{"compound": "monoclinic silver plumbite", "space_group": "C2/c", "method": "r²SCAN", "unit cell volume (20 atoms) [Å³]": 353.4}
{"compound": "tetragonal barium orthotitanate", "space_group": "I4/mmm", "method": "r²SCAN", "unit cell volume [Å³]": 214.2, "number of atoms in the cell": 14}
{"compound": "Mn2AlB2 MAB phase", "space_group": "Cmmm", "method": "SevenNet-0 (machine-learned potential)", "unit cell volume [Å³]": 91.03, "number of formula units Z": 2}
{"compound": "rhombohedral Mg₄ZnSe₅", "space_group": "R3m", "method": "r²SCAN", "unit cell volume (hexagonal axes) [Å³]": 766.6, "number of formula units Z": 3}
{"compound": "cubic Ti₄CoIr₃Sb₄", "space_group": "P-43m", "method": "GGA-PBEsol", "unit cell volume (12 atoms) [Å³]": 220.4}
{"compound": "CsS2O6", "space_group": "Fd-3m", "method": "MACE-MPA-0 (machine-learned potential)", "unit cell volume [Å³]": 825.6, "number of atoms in the cell": 72}
{"compound": "FrYSe2", "space_group": "R-3m", "method": "GGA-PBEsol", "unit cell volume (hexagonal axes) [Å³]": 383.8, "number of formula units Z": 3}
{"compound": "tetragonal MgRh₂CuB", "space_group": "P4/mmm", "method": "SCAN", "unit cell volume (5 atoms) [Å³]": 64.42}
{"compound": "cubic V₆PtPd", "space_group": "Pm-3", "method": "GGA-PBEsol", "unit cell volume [Å³]": 107.3, "number of formula units Z": 1}
{"compound": "tetragonal Mg₂YCo₂", "space_group": "I4/mmm", "method": "PET-OMat-S (machine-learned potential)", "unit cell volume (Z = 2) [Å³]": 183.2}
{"compound": "tetragonal Al₂Pb", "space_group": "I4/mmm", "method": "PBE+D3(BJ)", "unit cell volume [Å³]": 128.8, "number of atoms in the cell": 6}
{"compound": "triclinic H₂AlCl₅", "space_group": "P1", "method": "HSE06+D3", "unit cell volume [Å³]": 204.8, "number of atoms in the cell": 8}
{"compound": "tetragonal TlLaF₄", "space_group": "P4/mmm", "method": "HSE", "unit cell volume [Å³]": 112.5, "number of atoms in the cell": 6}
{"compound": "CuAuH2S2", "space_group": "P2/c", "method": "r²SCAN+D4", "unit cell volume [Å³]": 190.2, "number of atoms in the cell": 12}
{"compound": "Sn2Ge3C", "space_group": "Imm2", "method": "DFT-LDA", "unit cell volume (12 atoms) [Å³]": 251.0, "volume per atom [Å³]": 20.91}
{"compound": "monoclinic Ru₂PtNiSi₄", "space_group": "Pm", "method": "GGA-PBE", "unit cell volume [Å³]": 109.4, "number of atoms in the cell": 8}